Calculated properties

HgMo$_3$ (Pm$\bar{3}$n, No. 223) was studied in DFT (PBEsol), where its unit cell volume equals 128.5 Å³, its number of formula units Z equals 2 and its volume per atom equals 16.07 Å³.